formula & space group & theory & result \\
\hline
KTlFe$_{2}$Br$_{8}$ & P$\bar{1}$ & r2SCAN+U+rVV10 & d$_{NN}$(Fe–Br) 2.35 Å; d$_{NN}$(K–Br) 3.22 Å; d$_{NN}$(Tl–Br) 3.25 Å \\
Ir$_{6}$Sn$_{5}$B$_{2}$ & P$\bar{6}$2m & r2SCAN & d$_{NN}$(Ir–B) 2.18 Å; d$_{NN}$(Sn–B) 2.68 Å; d$_{NN}$(Ir–Sn) 2.69 Å \\
Li3Ta3TeO12 & P1 & r2SCAN & d$_{NN}$(Ta–O) 1.89 Å; d$_{NN}$(Te–O) 1.90 Å; d$_{NN}$(Li–O) 1.99 Å \\
TiFeCoSi & F-43m & r2SCAN & d$_{NN}$(Fe–Si) 2.47 Å; d$_{NN}$(Ti–Co) 2.47 Å \\
Sr$_{16}$Ti$_{12}$O$_{39}$ & P1 & r2SCAN+U & d$_{NN}$(Ti–O) 1.77 Å; d$_{NN}$(Sr–O) 2.46 Å \\
Ac2NiNpO8 & P-1 & r2SCAN+U & d$_{NN}$(Ni–O) 1.78 Å; d$_{NN}$(Np–O) 1.89 Å; d$_{NN}$(Ac–O) 2.47 Å \\